Simulation summary

1. Mg2O4Sn in Cmc21: rigid-ion Morse (force field) unit cell volume 302.0 Å³, number of formula units Z 4
2. MnNiPd in C2/m: SevenNet-l3i5 (machine-learned potential) (remark: doubtful: it relaxed to a cell whose proportions differ from the given one's by over 8%) unit-cell volume (Z = 4) 155.5 Å³
3. ClEu4HN2 in R-3m: r2SCAN unit cell volume (hexagonal axes, 24 atoms) 458.2 Å³, volume per atom 19.09 Å³
4. InAlSb2 in P3m1: LDA unit cell volume 373.8 Å³, number of formula units Z 3
5. LiPm2S4Tl in Cmcm: r2SCAN+rVV10 unit cell volume (Z = 4) 792.0 Å³, volume per atom 24.75 Å³
6. OsNi2Sn7 in Fmm2: PBE unit cell volume 1680 Å³, number of atoms in the cell 80
7. monoclinic Ga2S3 in Cc: PBEsol unit-cell volume (Z = 4) 426.8 Å³
8. NbBiCl in P3m1: LDA volume of the conventional unit cell (3 atoms) 67.00 Å³
9. Fe2Ni3Pt2 in Cmmm: PBEsol unit-cell volume 171.2 Å³, number of formula units Z 2
10. BNb2Ru6 in Fm-3m: HSE12 volume of the unit cell (Z = 4) 482.4 Å³
11. CGe3Si2 in I-4m2: PBEsol cell volume (12 atoms) 214.9 Å³
12. TiCoIr in Imma: PBEsol unit cell volume (12 atoms) 163.3 Å³
13. CuF6Li3 in R-3: SevenNet-0 (machine-learned potential) unit cell volume (hexagonal axes, 60 atoms) 637.3 Å³
14. AsIn2P in Pmc21: MACE-MPA-0+D3(BJ) (machine-learned potential) unit cell volume 217.6 Å³, number of formula units Z 2
15. Ag3CuCl4 in Pmn21: r2SCAN+rVV10 volume of the conventional unit cell (Z = 2) 359.4 Å³
16. Al2InSb3 in P3m1: PBEsol volume of the unit cell (Z = 1) 186.1 Å³
17. Au2Cr in Fmmm: r2SCAN volume of the unit cell (12 atoms) 200.7 Å³
18. BeSO4 in P3121: r2SCAN unit cell volume 190.6 Å³, number of atoms in the cell 18
19. In3Ga3PSb5 in Pmm2: PET-OMAD-S (machine-learned potential) conventional cell volume 284.4 Å³, number of atoms in the cell 12, volume per atom 23.70 Å³
20. As4Be3Y2 in P-6m2: PBEsol unit cell volume 190.9 Å³, number of atoms in the cell 9
21. RuNiCu2Al4 in Cmmm: PBE unit cell volume (16 atoms) 208.8 Å³
22. Cr2Li2Se5Sr in P3: r2SCAN unit cell volume 1289 Å³, number of formula units Z 6, volume per atom 21.49 Å³
23. C4NbTi3 in Pm-3m: PBEsol volume of the conventional unit cell 81.66 Å³, number of formula units Z 1
24. Al6MoNi5 in P4/mmm: r2SCAN unit cell volume 147.5 Å³, number of atoms in the cell 12